FeMoF6 (C2/m) by r²SCAN+U -> unit cell volume 759.4 Å³, number of formula units Z 6
LaAu5 (P6/mmm) by r²SCAN -> unit cell volume 126.6 Å³, number of atoms in the cell 6
SiGe (Cm) by CHGNet 0.3.0 (machine-learned potential) -> unit cell volume 441.3 Å³, number of formula units Z 10
IrPdSi2 (Pmc21) by optB86b-vdW -> unit cell volume 117.3 Å³, number of atoms in the cell 8, volume per atom 14.66 Å³
RuAl3 (P63/mmc) by PET-MAD-S 1.6 (machine-learned potential) -> unit cell volume 121.6 Å³, number of formula units Z 2
Sc2AsTe (P63/mmc) by PET-MAD-S 1.6 (machine-learned potential) -> unit cell volume 182.9 Å³, number of formula units Z 2, volume per atom 22.86 Å³
Ca3ZnN2O (P4/mmm) by r²SCAN -> unit cell volume (7 atoms) 107.8 Å³
AlB3N4 (Amm2) by PET-OMat-S (machine-learned potential) -> unit cell volume 118.5 Å³, number of atoms in the cell 16
Sr10Bi4O3 (I4/mmm) by r²SCAN+rVV10 -> unit cell volume (34 atoms) 984.6 Å³, volume per atom 28.96 Å³
CaOs4B4 (P42/n) by r²SCAN -> unit cell volume (18 atoms) 226.6 Å³
Au2ZnSiTe4 (I-42m) by r²SCAN -> unit cell volume 470.3 Å³, number of atoms in the cell 16, volume per atom 29.40 Å³
CuAuZn2 (Pmmn) by r²SCAN -> unit cell volume 112.8 Å³, number of formula units Z 2
Cs3Sn2PbBr9 (P-3m1) by MACE-MPA-0 (machine-learned potential) -> unit cell volume (Z = 1) 626.9 Å³
ordered In0.5GaAl0.5O3 (Pbca) by r²SCAN -> unit cell volume 910.4 Å³, number of atoms in the cell 80
SnMo2Se5 (P-1) by r²SCAN+rVV10 -> unit cell volume (64 atoms) 1446 Å³
MoPdGe (P-62m) by PBEsol -> unit cell volume 133.9 Å³, number of formula units Z 3
RhTe2 (Pnnm) by PET-OMat-S (machine-learned potential) -> unit cell volume (Z = 2) 146.6 Å³
FrK2As (Fm-3m) by r²SCAN+D4 -> unit cell volume (Z = 4) 579.7 Å³
rock-salt RbBr (Fm-3m) by PBE -> unit cell volume (Z = 4) 345.6 Å³, volume per atom 43.21 Å³
TiO2 (Fd-3m) by r²SCAN -> unit cell volume (Z = 16) 583.7 Å³
K3ScF6 (P21/c) by r²SCAN -> unit cell volume (20 atoms) 343.2 Å³
Co4Ag3 (I4/mmm) by EAM (force field) -> unit cell volume 193.8 Å³, number of atoms in the cell 14
CsRh28Te4 (P4/mmm) by r²SCAN+rVV10 -> unit cell volume (Z = 1) 589.4 Å³
CuSc2O (R3m) by SevenNet-0 (machine-learned potential) -> unit cell volume (hexagonal axes, 12 atoms) 167.2 Å³